Calculated properties

We ran r2SCAN+rVV10 on the interface between Mg(0001) and α-MoB-type MoB(112) and found that its work of separation is 2.41 J/m², its work of adhesion (at most twice the metal's surface energy) is 1.33 J/m², its contact angle is 0 degrees and its spacing is 1.91 Å.

When Mn3AlI7 (R-3) is calculated with r2SCAN+U+rVV10, the net moment is 0.00 μB/atom.

When the point defect Ge_i in Ba2Ge (No. 62) is calculated with r2SCAN with HSE06 band edges (remark: further charges may be stable), the transition level above valence band (+1/0) is 0.08 eV, the transition level below conduction band (+1/0) is 0.24 eV, the transition level above valence band (0/-1) is 0.24 eV and the transition level below conduction band (0/-1) is 0.07 eV.

We ran r2SCAN on FeCoPt (No. 107) and found that its net moment is 1.81 μB/atom.

We ran r2SCAN on SrAg5 (No. 191) and found that its resistivity rise at 300 K is 0.34 % per K, its resistivity at 77 K is 1.7 μΩ cm, its resistivity of 8nm wire along best of three axes at 300 K is 12 μΩ cm, its current weighted mean free path at 300 K is 15 nm, its Drude lifetime at 300 K is 15 fs and its electronic thermal conductivity by Wiedemann Franz at 300 K is 94 W/(m K).

When Hg3(BO3)2 (mercury(II) orthoborate) (No. 167) is calculated with r2SCAN+rVV10 shifted to the HSE06 gap, the refractive index at long wavelengths is 1.99, the electronic permittivity is 3.97, the refractive index at 589 nm is 2.04, the birefringence at long wavelengths is 0.259, the birefringence at 589 nm is 0.288 and the Abbe number is 28.

When La4GeBiN (No. 63) is calculated with r2SCAN+rVV10, the states at Fermi level with spin-orbit coupling is 0.51 per eV per atom.

We ran r2SCAN+rVV10 on Ba2Sc2Bi2As (No. 139) and found that its field gradient Vzz (Ba) is -8.34 ×10²¹ V/m², its field gradient's asymmetry (Ba) is 0.00, its quadrupole coupling size (Ba) is 47.6 MHz, its highest NQR line (Ba) is 23.8 MHz, its field gradient Vzz (Sc) is -8.26 ×10²¹ V/m² and its field gradient's asymmetry (Sc) is 0.25.

We ran r2SCAN on CdPbF6 (No. 148) (biaxial ε_∥ = +1.5%, (0001) plane) and found that its lattice constant a is 5.391 Å, its lattice constant c is 15.16 Å, its density is 5.662 g/cm³, its mean distance to the nearest neighbour is 2.095 Å, its shortest distance from F to its first shell of neighbours is 2.077 Å and its longest distance from F to its first shell of neighbours is 2.222 Å.

When CuAg3Zn2Si2S8 (No. 1) (-2% axial strain in the [010] direction) is calculated with HSE06, the calculated band gap is 2.58 eV.

We ran PBEsol on Ga2Sb (No. 194) (-1.2% axial strain in the [0001] direction) and found that its lowest optical phonon at the zone centre (negative if imaginary) is 20.77 cm⁻¹.

We ran WC on the point defect N_B in WC-type ruthenium monoboride (with 5.56% nitrogen) and found that its density of states within about 0.4 eV of the Fermi level is 0.317 states/eV per atom.

When AgInZrS4 (No. 74) is calculated with HSE06 with spin–orbit coupling, the undoped conductivity over relaxation time (900 K) is 0.00095 ×10¹⁸ per Ω m s.

We ran r2SCAN+rVV10 on Rb2SmYTe4 (No. 10) and found that its nearest neighbours (Y–Te) is 3.11 Å, its nearest neighbours (Sm–Te) is 3.14 Å and its nearest neighbours (Rb–Te) is 3.60 Å.

We ran r2SCAN on Zr2TiCu (P4/mmm) and found that its plasma frequency is 3.39 eV, its rms Fermi velocity is 3.58 ×10⁵ m/s, its resistivity times mean free path is 16.4 ×10⁻¹⁶ Ω m², its lowest plasma frequency is 2.70 eV, its highest plasma frequency is 3.69 eV and its resistivity times mean free path along best axis is 13.8 ×10⁻¹⁶ Ω m².

When GeAsTe (No. 52) is calculated with r2SCAN+rVV10, the exfoliation energy is 16.6 meV/Å², the exfoliation energy is 76 meV/atom and the layer ionisation energy is 5.38 eV.

When Sr3Au4Ga2 (No. 12) is calculated with r2SCAN, the volume is 24.6 Å³/atom.

We ran r2SCAN+U on KNi4(PO4)3 (No. 58) and found that its effective density of valence states at 300 K is 1.6e+20 per cm³, its distance to the next valence band of its spin is 0.00 eV and its distance to the valence top of the other spin is 0.38 eV.

We ran r2SCAN on GaB3NPAs2 (No. 8) and found that its mean distance from the B site to its first shell of neighbours is 1.642 Å.

When Bi4MnFe3O12 (No. 1) is calculated with r2SCAN+U, the effective density of valence states at 300 K is 3.1e+20 per cm³, the distance to the next valence band of its spin is 0.38 eV and the distance to the valence top of the other spin is 0.44 eV.

We ran DD-RSH-CAM on the point defect H_i in gamma-yttrium disilicate and found that its transition level above valence band (+1/-1) is 5.79 eV and its transition level below conduction band (+1/-1) is 2.95 eV.

When Sc5ZrRh4 (P4/mmm) is calculated with r2SCAN, the elastic constant (C11) is 194 GPa, the elastic constant (C12) is 96.3 GPa, the elastic constant (C13) is 83.6 GPa, the elastic constant (C33) is 166 GPa, the elastic constant (C44) is 53.7 GPa and the elastic constant (C66) is 46.4 GPa.

When Rb2KVF6 (No. 12) is calculated with r2SCAN+U, the hole mass (along b) is 46 m_e.

When wolframite-type indium niobate (T/K = 600) is calculated with r2SCAN, the frequency below which heat is carried (50%) is 76 cm-1 and the frequency below which heat is carried (90%) is 249 cm-1.

When Na2Mg(SeO4)2·2H2O (P-1) (at 300 K) is calculated with r2SCAN, the lattice thermal conductivity within one 100 nm grain (a) is 2.0 W/(m K), the lattice thermal conductivity within one 100 nm grain (b) is 1.7 W/(m K) and the lattice thermal conductivity within one 100 nm grain (c) is 1.2 W/(m K).

We ran r2SCAN on GaTaF6 (No. 225) and found that its elastic constant (C11) is 32.4 GPa, its elastic constant (C12) is 8.4 GPa and its elastic constant (C44) is 0.3 GPa.

When Na2TiS3 (No. 12) is calculated with r2SCAN, the mean electron mass is 2.70 m_e.

When a neutral S vacancy in Yb2CdS4 (I41/amd) (28-atom cell) is calculated with r2SCAN+D4 (remark: doubtful: the average over energy may be far from the value at the Fermi level itself, and can even change the other way), the density of states within about 0.4 eV of the Fermi level is 3.489 states/eV per atom.

When Ca2LuBiO6 (No. 14) is calculated with r2SCAN, the energy above hull is 0.0 meV/atom, the cohesive energy is 5.46 eV/atom, the density is 6.90 g/cm³ and the formation energy with spin-orbit coupling is -2.631 eV/atom.

When CB electrons in SnGe3S4 (No. 6) is calculated with HSE06 with spin–orbit coupling, the Seebeck coefficient at 300 K (doping 1e+18 per cm³) is -511 μV/K, the Seebeck coefficient at 300 K (doping 1e+19 per cm³) is -317 μV/K, the Seebeck coefficient at 300 K (doping 1e+20 per cm³) is -143 μV/K and the Seebeck coefficient at 300 K (doping 1e+21 per cm³) is -42 μV/K.

When Ti2RuB2(100) surface (No. 127) (8.7 Å thin film) is calculated with HSE06 (remark: doubtful: it includes the strain energy of another functional's geometry), the surface energy is 4.00 J/m2.

When Mg2ZrRh3 (No. 123) is calculated with r2SCAN, the colour CIELAB (L*) is 76, the colour CIELAB (a*) is 2, the colour CIELAB (b*) is 5 and the colour CIELAB (C*) is 5.